Calculated properties

Ca5MgS6 in C2/m; r²SCAN; highest polar longitudinal frequency: 362 cm-1
La2Pd4ZnAl3 in P-4m2; r²SCAN; wavelength (dip in reflectance): 410 nm; reflectance (dip in reflectance): 34 %
Nb2AuC in R-3m; r2SCAN-L; calculated band gap: 0.00 eV
InB3P3As in P3m1; PET-MAD-S 1.6 (machine-learned potential) (remark: doubtful: the cell is unstable against strain in DFT); elastic constant C11: 228.5 GPa; elastic constant C12: 64.63 GPa; elastic constant C13: 10.98 GPa; elastic constant C33: 61.80 GPa; elastic constant C44: -13.73 GPa
In4NPAs2 in Amm2; r²SCAN; lowest optical phonon at the zone centre (negative if imaginary): 47.64 cm⁻¹
LaIrPtP2 in P4/nmm; r²SCAN; unscreened plasma energy of free electrons: 4.32 eV; least unscreened plasma energy over polarisations: 2.96 eV; lowest plasmon: 17.73 eV; sunlight absorbed by an opaque piece: 50 %; daylight through a 10 nm film: 38 %; width of hyperbolic range: 0.00 eV
α′-Ag3In in Pm-3m, [111] axis strained uniaxially by +1%; WC; density of states within about 0.2 eV of the Fermi level: 0.298 states/eV per atom; mean Fermi velocity: 12.19 10⁵ m/s
Zn2SnGeN4 in Pmn21, (110) surface, ending in Sn over N, from the bulk band edges; HSE06; surface ionization energy: 5.53 eV
Laves phase U2Fe3Ge; r²SCAN; states at the Fermi level per eV per atom of its element (U 6d): 0.42; states at the Fermi level per eV per atom of its element (U 5f): 1.70; states at the Fermi level per eV per atom of its element (Fe 3d): 0.60; states at the Fermi level per eV per atom of its element (Ge 4s): 0.008; states at the Fermi level per eV per atom of its element (Ge 4p): 0.18
C8H8CuN10O4 in P2_1/c; r2SCAN+rVV10; formation energy: -0.01 eV/atom
Cs2CmF6 in P-3m1; r²SCAN; distance to the next valence band of its spin: 0.00 eV; distance to the valence top of the other spin: 1.56 eV
GaGe2Bi in I-42d, lattice parameters set to GaGe2Sb values; PBEsol; calculated band gap: 0.00 eV
V4AuAlC2 in P-6m2; r²SCAN; formation energy: -0.55 eV/atom
RbNaGeF6 in P312; r²SCAN; electron density of states mass: 0.64 m_e; effective density of conduction states at 300 K: 1.3e+19 per cm³; distance to the next conduction band: 3.20 eV; hole density of states mass: 45 m_e; effective density of valence states at 300 K: 7.7e+21 per cm³; distance to the next valence band: 0.00 eV
C14H13N3O4S in P-1; r2SCAN+rVV10; energy above hull: 359 meV/atom; cohesive energy: 4.88 eV/atom; density: 1.61 g/cm³
Ba2ZnSbAs in P21/m; r2SCAN+rVV10; elastic constant (C11): 40.7 GPa; elastic constant (C12): 17.5 GPa; elastic constant (C13): 22.7 GPa; elastic constant (C22): 79.6 GPa; elastic constant (C23): 22.8 GPa; elastic constant (C33): 51.5 GPa
KLi3Fe(C2O4)3 in C2/c; r2SCAN+U; rms displacement along one axis at 0 K (K): 0.082 Å; rms displacement along one axis at 0 K (Li): 0.089 Å; rms displacement along one axis at 0 K (Fe): 0.048 Å; rms displacement along one axis at 0 K (C): 0.061 Å; rms displacement along one axis at 0 K (O): 0.070 Å
Mn2PaSe6 in C2/m; r2SCAN+rVV10; calculated band gap with spin-orbit coupling: 0.00 eV
KNaAgSb in P2_1/m, 121Sb Mössbauer spectroscopy; r2SCAN+rVV10; isomer shift against InSb (Sb): 1.04 mm/s; quadrupole coupling (Sb): 3.72 mm/s; field gradient Vzz (Sb): -8.50 ×10²¹ V/m²; field gradient's asymmetry (Sb): 0.83
InVO4-III, [100] axis strained uniaxially by +1.6%; PBEsol; lowest optical phonon at the zone centre (negative if imaginary): 101.5 cm⁻¹; mean electronic relative permittivity: 4.183; long-wavelength refractive index (mean over directions): 2.045
(11-20)-oriented 0D Cs3Sb2I9 surface; r²SCAN; surface energy: 0.08 J/m2
BaGeSi3O9 in P-6c2, v_Ba; HSE06 (remark: further charges may be stable); transition level above valence band (-1/-2): 0.96 eV; transition level below conduction band (-1/-2): 5.04 eV
BaSn2Sb2 in I4/mmm; r2SCAN+rVV10; colour CIELAB (L*): 78; colour CIELAB (a*): 1; colour CIELAB (b*): -2; colour CIELAB (C*): 2
Mg2ZrN2 in P-3m1; r2SCAN+rVV10; elastic constant (C11): 313 GPa; elastic constant (C12): 66.1 GPa; elastic constant (C13): 31.0 GPa; elastic constant (C33): 226 GPa; elastic constant (C44): 23.5 GPa; elastic constant (C14): -11.6 GPa